Computed values

r²SCAN run on ordered TiGe₀.₇₅Si₀.₂₅ (P2₁/m, #11) finished: reflectivity (450 nm) = 42 %, reflectivity (550 nm) = 48 %, reflectivity (633 nm) = 51 %, reflectivity (650 nm) = 51 %
r²SCAN run on AsCoZn (P4/nmm, #129) finished: reflectivity (450 nm) = 36 %, reflectivity (550 nm) = 41 %, reflectivity (633 nm) = 40 %, reflectivity (650 nm) = 39 %
r²SCAN run on Mo₄Nb₂Si₅ (Ibam, #72) finished: reflectivity (450 nm) = 49 %, reflectivity (550 nm) = 51 %, reflectivity (633 nm) = 52 %, reflectivity (650 nm) = 52 %
r²SCAN run on Cu₃S₃Sr (R-3, #148) finished: reflectivity (450 nm) = 19 %, reflectivity (550 nm) = 14 %, reflectivity (633 nm) = 14 %, reflectivity (650 nm) = 13 %
r²SCAN run on LiZn₁₃ (Fm-3c, #226) finished: reflectivity (450 nm) = 72 %, reflectivity (550 nm) = 70 %, reflectivity (633 nm) = 72 %, reflectivity (650 nm) = 73 %
r²SCAN run on AgSc₂Se (Cmcm, #63) finished: reflectivity (450 nm) = 35 %, reflectivity (550 nm) = 35 %, reflectivity (633 nm) = 46 %, reflectivity (650 nm) = 49 %
r²SCAN run on ordered W₀.₁₈₇₅Mo₀.₈₁₂₅ (Amm2, #38) finished: reflectivity (450 nm) = 60 %, reflectivity (550 nm) = 59 %, reflectivity (633 nm) = 59 %, reflectivity (650 nm) = 59 %
r²SCAN run on Cu₂Pt₃Sr (P6/mmm, #191) finished: reflectivity (450 nm) = 56 %, reflectivity (550 nm) = 62 %, reflectivity (633 nm) = 62 %, reflectivity (650 nm) = 63 %